{"formula": "Tl3AsSe3", "sg": "R3m", "xc": "HSEsol", "volume of the unit cell (hexagonal axes) [Å³]": 595.8, "number of formula units Z": 3, "volume per atom [Å³]": 28.37}
{"formula": "NaPm(SeO4)2", "sg": "I-4m2", "xc": "r²SCAN", "unit cell volume [Å³]": 333.1, "number of atoms in the cell": 24, "volume per atom [Å³]": 13.88}
{"formula": "Mg5ZnSe5Te", "sg": "P3", "xc": "PET-OMat-S (machine-learned potential)", "volume of the conventional unit cell [Å³]": 330.1, "number of formula units Z": 1}
{"formula": "TiNb3Co2Si4", "sg": "C2", "xc": "N12", "cell volume [Å³]": 278.7, "number of atoms in the cell": 20}
{"formula": "tetragonal AgInSe2", "xc": "PET-OMAD-S (machine-learned potential)", "unit-cell volume [Å³]": 437.0, "number of atoms in the cell": 16, "volume per atom [Å³]": 27.31}
{"formula": "Si3Ge3N8", "sg": "Pm", "xc": "PET-OMat-S (machine-learned potential)", "conventional cell volume [Å³]": 162.7, "number of formula units Z": 1}
{"formula": "Ag2Hg5GeS8", "sg": "I-4m2", "xc": "r²SCAN+rVV10", "unit cell volume (32 atoms) [Å³]": 781.1, "volume per atom [Å³]": 24.41}
{"formula": "PbHgS2", "sg": "P3m1", "xc": "rev-vdW-DF2", "conventional cell volume (Z = 2) [Å³]": 235.2, "volume per atom [Å³]": 29.40}
{"formula": "sapphire (Al2O3)", "xc": "r²SCAN+D4", "unit cell volume (hexagonal axes) [Å³]": 253.2, "number of formula units Z": 6}
{"formula": "CaMn2N3", "sg": "Cmcm", "xc": "PET-OMat-S (machine-learned potential)", "volume of the unit cell [Å³]": 310.6, "number of atoms in the cell": 24}
{"formula": "BaRu2O6", "sg": "P63/mmc", "xc": "r²SCAN", "volume of the conventional unit cell [Å³]": 258.5, "number of atoms in the cell": 18}
{"formula": "Mn2VF6", "sg": "R3", "xc": "r²SCAN+U", "unit-cell volume (hexagonal axes, 27 atoms) [Å³]": 373.9}
{"formula": "CaGaGe", "sg": "P63/mmc", "xc": "r²SCAN+rVV10", "cell volume V [Å³]": 261.4, "number of atoms in the cell": 12}
{"formula": "Mg3In2S6", "sg": "C2/m", "xc": "HSE06", "unit cell volume [Å³]": 443.1, "number of formula units Z": 2}
{"formula": "Ti4S5Se3", "sg": "P3m1", "xc": "GFN1-xTB (tight binding)", "remark": "doubtful: it relaxed to a cell whose proportions differ from the given one's by over 8%", "unit cell volume (12 atoms) [Å³]": 213.1}
{"formula": "Ca2Ge4As3P", "sg": "Pm", "xc": "r²SCAN+rVV10", "cell volume V (10 atoms) [Å³]": 217.4}